{"formula": "rhombohedral RbNdSe2(0001)/vacancy-ordered double perovskite Cs2ZrCl6(111) interface", "xc": "r2SCAN+rVV10 with HSE06 band edges", "remark": "4f levels left out", "valence band lineup (RbNdSe2 measured from Cs2ZrCl6) [eV]": 4.08, "conduction band lineup (RbNdSe2 measured from Cs2ZrCl6) [eV]": 1.66}
{"formula": "orthorhombic YFeO3(110)/rhombohedral Sr3P2O8(0001) interface", "xc": "r2SCAN+rVV10 with HSE06 band edges", "valence band lineup (YFeO3 measured from Sr3P2O8) [eV]": 0.81, "conduction band lineup (YFeO3 measured from Sr3P2O8) [eV]": -3.10}